{"formula": "V3Zn intermetallic", "sg": "Cmmm, No. 65", "xc": "r²SCAN", "maximum local spin magnetic moment μ_spin within a sphere [μ_B]": 0.56}
{"formula": "Cu3Tl2SeS", "sg": "R3m, No. 160", "xc": "BEEF-vdW", "DOS within ~0.2 eV of EF [states/eV per atom]": 0.308}
{"formula": "Ca4MnFe3Si10O30", "sg": "P1", "xc": "HSE06", "calculated bandgap energy [eV]": 2.23}
{"formula": "Ba3Au2In", "sg": "P4/mmm", "xc": "r²SCAN", "Vzz(In) [×10²¹ V/m²]": -11.4, "indium electric field gradient (EFG) asymmetry parameter": 0.00, "In quadrupolar coupling constant CQ (absolute value) [MHz]": 212, "maximum indium nuclear quadrupole resonance (NQR) frequency [MHz]": 35.3}
{"formula": "wolframite-type scandium orthoniobate", "case": "niobium on the scandium site", "xc": "HSE06", "ZPL (h⁺ capture at q = +1) [eV]": 3.76, "dFC (hole capture, initial charge state +1) [eV]": 0.90, "mean energy of the phonons coupled to hole capture by a centre of charge +1 [meV]": 89, "lower bound on the Huang–Rhys factor S for hole capture in charge state +1": 10.1, "classical barrier height Eb for nonradiative h⁺ capture at q = +1 [eV]": 2.27, "peak photon energy emitted if hole capture by the +1 charge state is radiative [eV]": 2.86}
{"formula": "iron disilicide", "sg": "P4/mmm, No. 123", "xc": "r²SCAN", "Fe 3d partial density of states at the Fermi level per eV per Fe atom": 0.67, "Si 3p partial density of states at the Fermi level per eV per Si atom": 0.088}
{"formula": "film of Ba2PCl(10-11) on Cs2S(001)", "xc": "r2SCAN+rVV10", "interfacial work of separation [J/m^2]": 0.54, "minimum interfacial distance [Å]": 3.07, "dipole potential step across the interface [eV]": 0.88}
{"formula": "silver gallium tin selenide (Ag2GaSnSe4)", "sg": "I-4, No. 82", "case": "Sn-119 Mossbauer data", "xc": "r2SCAN+rVV10", "Sn Mössbauer isomer shift with respect to CaSnO3 or SnO2 [mm/s]": 2.94, "quadrupole splitting (QS) at the Sn site [mm/s]": 0.15, "Vzz(Sn) [×10²¹ V/m²]": -1.80, "tin electric field gradient (EFG) asymmetry parameter": 0.00}
{"formula": "Pt2AuZn6 intermetallic", "sg": "C2/m, No. 12", "case": "(010) facet, 7.6 Å thick film", "xc": "r²SCAN", "calculated bandgap energy [eV]": 0.00}
{"formula": "RhCuGa4 intermetallic", "sg": "I4_1/amd, No. 141", "xc": "r²SCAN", "4d-projected electron count per Rh site in the occupied bands": 8.4, "Rh 4d-band center vs. EF (occupied states) [eV]": -2.79, "3d-projected electron count per Cu site in the occupied bands": 9.7, "Cu 3d-band center vs. EF (occupied states) [eV]": -3.86, "4s-projected electron count per Ga site in the occupied bands": 1.1, "Ga 4s-band center vs. EF (occupied states) [eV]": -6.58}
{"formula": "PdAu2Al6 intermetallic", "sg": "Immm, No. 71", "xc": "r²SCAN", "ε2^inter(3 eV)": 10, "ε2^inter(5 eV)": 6.2}
{"formula": "carborundum", "sg": "Amm2, No. 38", "case": "(010) facet, 6.3 Å thick film", "xc": "LDA", "remark": "doubtful: it includes the strain energy of another functional's geometry", "surface energy γ [J/m^2]": 2.65, "observed": "SiC (phase not stated): mean surface energy = 2.8 J/m² (ceramic)"}
{"formula": "lanthanum magnesium palladium antimonide (La2MgPd4Sb3)", "sg": "P-4m2, No. 115", "xc": "r²SCAN", "La 5d partial density of states at the Fermi level per eV per La atom": 0.82, "La 4f partial density of states at the Fermi level per eV per La atom": 0.11, "Pd 4d partial density of states at the Fermi level per eV per Pd atom": 0.22, "Sb 5s partial density of states at the Fermi level per eV per Sb atom": 0.027, "Sb 5p partial density of states at the Fermi level per eV per Sb atom": 0.37}
{"formula": "MnRhAgSn", "sg": "F-43m", "xc": "r²SCAN", "heat of formation [eV per atom]": -0.20}
{"formula": "Au4Ag3In2 intermetallic", "case": "(001)-oriented film, thickness t ≈ 8 Å (ordered-cell indices), Cu substitution at the outermost Ag sites", "xc": "GGA-PBEsol", "DOS within ~0.2 eV of EF [states/eV per atom]": 0.310}
{"formula": "C8H8O4W", "sg": "Aea2, No. 41", "xc": "r2SCAN+rVV10", "E_above_hull [meV per atom]": 374, "energy of cohesion [eV per atom]": 5.08, "mass per unit volume [g/cm³]": 2.50, "ΔEf with SOC [eV per atom]": -0.312}
{"formula": "KLa2NbO6", "sg": "C2/m", "case": "-1% biaxial strain in the (001) plane", "xc": "r²SCAN", "min. optical phonon freq. at Γ (imag. as negative) [cm⁻¹]": 97.18}
{"formula": "TaVO5", "sg": "Pnma", "xc": "a search for hops corrected in HSE06 (with a learned potential, which alone relaxed some or all structures)", "remark": "here with no correction for the supercell's size", "lowest barrier to long-range interstitial Cu migration with the HSE06 hybrid functional [eV]": 0.429}
{"formula": "potassium lithium chromium chloride (KLiCrCl6)", "sg": "C2, No. 5", "xc": "r2SCAN+U+rVV10", "valence-band effective DOS at room temperature [cm⁻³]": 2.8e+20, "splitting between the top valence band and the next same-spin band [eV]": 0.01, "energy offset to the valence-band maximum of the other spin channel [eV]": 0.12}
{"formula": "Y2TaN3O", "sg": "Immm, No. 71", "xc": "GGA-PBEsol", "atomic volume [Å^3/atom]": 13.4}
{"formula": "tungsten(IV) selenide", "sg": "P-6m2, No. 187", "xc": "r2SCAN+rVV10", "band gap pressure coefficient [meV/GPa]": -97.6, "calculated slope of Eg versus the natural logarithm of volume [eV]": 3.41, "calculated aV (lowest direct gap) [eV]": -0.79, "bulk modulus [GPa]": 34.9, "observed": "WSe2 (P63/mmc): bulk modulus = 72 GPa"}
{"formula": "silver copper gallium oxide (AgCuGa2O4)", "sg": "P-6m2, No. 187", "case": "-1.2% (0001) biaxial strain", "xc": "r2SCANh", "calculated bandgap energy [eV]": 1.47}
{"formula": "Co3GeSi2", "sg": "P6/mmm", "xc": "r²SCAN", "atomic volume [Å^3/atom]": 12.6}
{"formula": "film of PtSi(011) on B4C(010)", "xc": "r2SCAN+rVV10", "minimum interfacial distance [Å]": 1.88}
{"formula": "CuAu-ordered InGaP2", "case": "substitutional vanadium on the indium site", "xc": "r2SCAN, against HSE06's band edges", "donor ionisation energy (EC − ED) [eV]": 1.60, "EA − EV [eV]": 1.56, "trap depth of the deepest defect level, relative to the nearest band edge [eV]": 0.19}
{"formula": "Rb2MgH3F", "sg": "Immm, No. 71", "xc": "r²SCAN", "me* [m_e]": 0.57}
{"formula": "Be2Si2PAs3", "sg": "C2, No. 5", "xc": "mTASK", "me* [m_e]": 0.36}
{"formula": "C15 TaV2", "sg": "Fd-3m, No. 227", "xc": "PBE+D3", "bulk modulus K [GPa]": 212, "observed": "bulk modulus = 200 GPa (C15, at low temperatures)"}
{"formula": "Bi2O3–Nb2O5–Ta2O5–TiO2 glass (65.4 mol% Bi2O3, 13.1 mol% Nb2O5, 8.4 mol% Ta2O5, 13.1 mol% TiO2)", "xc": "r2SCAN+rVV10", "remark": "a learned potential made the glass", "Cahill-Pohl minimum thermal conductivity at room temperature [W m-1 K-1]": 0.53, "Cahill minimum lattice thermal conductivity κ_min at high temperature [W m-1 K-1]": 0.55, "longitudinal sound velocity vl [km/s]": 3.08, "vT [km/s]": 1.63}
{"formula": "NbRuB3", "sg": "Cmcm", "xc": "r²SCAN", "DOS at the Fermi level [per eV per atom]": 0.36}
{"formula": "lithium scandium telluride (LiScTe2)", "sg": "P-3m1, No. 164", "xc": "r2SCAN+rVV10", "bulk modulus K [GPa]": 39}
{"formula": "Sr2PbMnO6", "sg": "P21/c", "xc": "r2SCAN+U", "valence-band effective DOS at room temperature [cm⁻³]": 5.1e+20, "splitting between the top valence band and the next same-spin band [eV]": 0.00, "energy offset to the valence-band maximum of the other spin channel [eV]": 0.03}